Simulation summary

KBeAs (P-6m2)
functional: DFT-r2SCAN
DOS effective mass m_d* of the conduction band: 1.4 m₀
effective density of states in the conduction band at room temperature: 4e+19 cm^-3
energy distance from the lowest conduction band to the next: 2.24 eV
hole effective mass: 0.53 m₀
m*_DOS,h: 1.7 m₀
N_V (300 K): 5.6e+19 cm^-3

Zn3Sb2P4 (P21)
functional: r²SCAN+rVV10
computed smallest direct band-gap energy E_g,dir: 0.47 eV

YSc2Te4 (C2/m)
functional: r²SCAN+rVV10
stiffness coefficient c46: 3.4 GPa

Cs2GdYO4 (P-3m1)
functional: DFT-r2SCAN
Weiss temperature θ_W: -24 K